First-principles data

[MACE-MPA-0 (machine-learned potential)] MgZn3S3Te (Amm2): unit-cell volume (16 atoms) = 370.1 Å³, volume per atom = 23.13 Å³
[r2SCAN meta-GGA] AgVO3 (Pnma): unit-cell volume = 288.4 Å³, number of formula units Z = 4
[HISS] Ta2Tl (I4/mmm): unit-cell volume (6 atoms) = 115.7 Å³
[r2SCAN meta-GGA] cubic barium indium tantalate (#225): unit-cell volume = 572.8 Å³, number of atoms in the cell = 40, volume per atom = 14.32 Å³
[PBE+D3(BJ)] AlBNSb (Pmm2): unit-cell volume (8 atoms) = 124.9 Å³, volume per atom = 15.61 Å³
[r2SCAN meta-GGA] cubic LiMgBe₄ (#216): unit-cell volume (Z = 4) = 263.8 Å³, volume per atom = 10.99 Å³
[SevenNet-l3i5 (machine-learned potential)] trigonal AgTlGeF₆ (#149): unit-cell volume (Z = 1) = 170.8 Å³
[DFT (PBE)] orthorhombic Pd₂GeSi (#26): unit-cell volume = 126.5 Å³, number of formula units Z = 2, volume per atom = 15.81 Å³
[r2SCAN+rVV10] triclinic C₁₂H₂₁NO (#2): unit-cell volume = 555.1 Å³, number of formula units Z = 2
[DFT (PBEsol)] monoclinic In₂GaAlAsP₃ (#8): unit-cell volume = 373.0 Å³, number of atoms in the cell = 16
[r2SCAN meta-GGA] cubic CoInCr₄Se₈ (#216): unit-cell volume = 1209 Å³, number of formula units Z = 4, volume per atom = 21.59 Å³
[PET-OMat-S (machine-learned potential)] Ta4Pt (I4/m): unit-cell volume (10 atoms) = 176.2 Å³, volume per atom = 17.62 Å³